Computed values

r2SCAN run on Si5Ge3Sn2 in R3m, rhombohedral, 2 GPa finished: density of states within about 0.2 eV of the Fermi energy = 0.052 states/eV per atom
r2SCAN run on CrRb6F12 in P-1, triclinic finished: calculated Eg = 0.89 eV
r2SCAN run on SnPtLaH2 in P63/mmc, hexagonal finished: intensity reflection coefficient at 450 nm = 39 %, intensity reflection coefficient at 550 nm = 44 %, intensity reflection coefficient at 633 nm = 35 %, intensity reflection coefficient at 650 nm = 35 %
r²SCAN+U run on Mn2ZnO4 in I41/amd, tetragonal, calculated at 600 K finished: lattice contribution to the thermal conductivity parallel to a = 10 W/mK, LTC along the b-axis = 10 W/mK, κL along c = 6.2 W/mK
r2SCAN run on chalcopyrite CdSiSb2 finished: net spin moment = 0.00 μB/atom
r²SCAN+rVV10 run on Fm-3m PrH2(111) on Pm-3m MgAu(111) finished: work of interfacial separation = 1.58 J m⁻², d_min (film–substrate) = 2.14 Å, contact potential difference Φ(PrH2) − Φ(MgAu) = -1.55 eV
r²SCAN+rVV10 run on Os2AgO2Br6 in Cm, monoclinic finished: unscreened free-carrier plasma energy ħω_p = 2.90 eV, smallest principal value of unscreened ħω_p = 0.65 eV, first (lowest) plasmon energy = 3.64 eV, extent of the optically clear region above the plasmon energy = 0.00 eV, solar absorptance αs (opaque) = 66 %
r²SCAN+rVV10 with HSE06 band edges run on orthorhombic TlF(001)/hexagonal MgMoN2(10-10) heterojunction finished: valence-band offset (TlF minus MgMoN2) = -3.19 eV, conduction-band offset (TlF minus MgMoN2) = -0.972 eV
r²SCAN+rVV10 run on tetragonal InTlSe2 in I4/mcm, tetragonal, temperature: 300 finished: largest principal value of the r2SCAN BTE lattice thermal conductivity tensor at 300 K = 1.49 W/mK, mean κ_lat at 300 K with no phonon–isotope scattering (r2SCAN phonon BTE) = 0.75 W/mK, 4-phonon to total scattering rate ratio for heat-carrying modes (phonon BTE, r2SCAN, 300 K) = 32.0 %, Λ at κ_cum/κL = 0.5 (r2SCAN phonon BTE, 300 K) = 4.2 nm, lattice contribution to the thermal conductivity along a at 300 K (Boltzmann transport, r2SCAN functional) = 0.38 W/mK, BTE-calculated b-direction phonon thermal conductivity κph at 300 K in r2SCAN = 0.38 W/mK
r²SCAN+rVV10 run on TiSb3S8 in R-3m, rhombohedral finished: average volume per atom = 22.9 A^3/atom
r2SCAN run on Ga4Al2Sn in P-1 finished: total DOS at the Fermi energy calculated with SOC = 0.37 per eV per atom
r2SCAN run on BaAg2Ge2 in I4/mmm finished: formation energy from the elements = -0.35 eV per atom
PBEsol run on GaPd6Zr in Cmmm, orthorhombic, Cmmm site ordering (remark: doubtful: it relaxed to a cell whose proportions differ from the given one's by over 8%) finished: average volume per atom = 15.0 A^3/atom
r2SCAN run on Ir5NiZr6 in Immm, orthorhombic finished: total DOS at the Fermi energy calculated with SOC = 0.64 per eV per atom, cohesive energy with SOC = 6.62 eV per atom
r²SCAN+U run on RuCrSr4O8 in Cmmm, orthorhombic finished: E above hull = 0.0 meV atom⁻¹, crystal density = 5.58 g/cm^3
r2SCAN run on La4MgBi2 in I-42d finished: net spin moment = 0.00 μB/atom